Simulation summary

C6H6CdN8O4 [C2/c, no. 15] was studied in r2SCAN+rVV10, where its incompressibility equals 24 GPa.
Within PET-OMAD-S (machine-learned potential), Cs2GeI4 [I4/mmm] is found to have an incompressibility of 14 GPa.
Within r2SCAN, NdRh2P2 [P4/nmm] is found to have an incompressibility of 169 GPa.
Within r2SCAN, Cd4Te2SeS [I-4, no. 82] is found to have an incompressibility of 47 GPa.
Within r2SCAN+rVV10, Ba3Bi4 [Cmcm, no. 63] is found to have an incompressibility of 34 GPa.
Within r2SCAN, Zr8O3N [C2/m, no. 12] is found to have an incompressibility of 171 GPa.
Sc6NiZn5 [Cmmm, no. 65] was studied in r2SCAN, where its incompressibility equals 87 GPa.
Within r2SCAN, Ba3Rh2HfO9 [P-3m1] is found to have an incompressibility of 173 GPa.